{"formula": "Al2 Ca3 P4", "sg": "C2/c, no. 15", "case": "P-on-Al antisite, in the growth regime where the defect forms most readily", "xc": "r2SCAN with HSE06 band edges", "remark": "further charges may be stable", "defect formation energy ΔHD,q (q = +2, EF = EV) [eV]": 0.07, "defect formation energy ΔHD,q (q = +1, EF = EV) [eV]": 0.85, "defect formation energy ΔHD,q (q = 0, EF = EV) [eV]": 1.57, "defect formation energy ΔHD,q (q = -1, EF = EV) [eV]": 3.09, "defect formation energy ΔHD,q (q = -2, EF = EV) [eV]": 4.39}
{"formula": "MgCrIr4Ga2", "sg": "P4/mmm", "xc": "r2SCAN + SOC", "orbital moment per Cr atom (M ∥ c) [μ_B]": 0.053, "Cr orbital magnetic moment (spin quantization axis along a) [μ_B]": 0.042}
{"formula": "Al1 N1", "case": "complex formed by Al-site Mg and Al-site Si", "xc": "HSE06", "ε(+/0) − Ev [eV]": 0.22, "Ec − ε(+/0) [eV]": 5.37}
{"formula": "HgCdS2", "sg": "P21/m", "xc": "r2SCAN+rVV10", "single-layer thickness (outermost atoms, center to center) [Å]": 6.54, "d_interlayer (bulk) [Å]": 7.76, "minimum interatomic separation between neighbouring layers [Å]": 3.18}
{"formula": "Ga3 S3 Si4", "sg": "P-3m1, no. 164", "xc": "HSE06", "theoretical Eg^dir [eV]": 1.34, "theoretical energy gap including spin-orbit interaction [eV]": 1.21}
{"formula": "Al1 Au1", "sg": "P2_1/m, no. 11", "xc": "PET-MAD-S 1.6 (machine-learned potential)", "remark": "doubtful: it relaxed to a cell whose proportions differ from the given one's by over 8%", "GH [GPa]": 26.09, "polycrystalline Young's modulus (Hill) [GPa]": 72.56, "Hill-averaged Poisson ratio": 0.391, "longitudinal sound velocity vl (polycrystalline) [km/s]": 3.694, "S-wave velocity of the polycrystalline material [km/s]": 1.564, "Debye temperature ΘD from the average sound velocity [K]": 203.0}
{"formula": "TlSe-type TlInTe2", "xc": "r2SCAN+rVV10", "Tl 6s orbital occupancy per atom": 1.9, "occupied Tl 6s band centre relative to the VBM [eV]": -4.96, "Tl 6p orbital occupancy per atom": 1.1, "In 5s orbital occupancy per atom": 1.1, "occupied In 5s band centre relative to the VBM [eV]": -5.87, "In 5p orbital occupancy per atom": 1.7}
{"formula": "La3 Nb8 O24", "sg": "C2/m, no. 12", "xc": "r2SCAN, from the Fermi surface", "average unscreened plasma frequency [eV]": 1.89}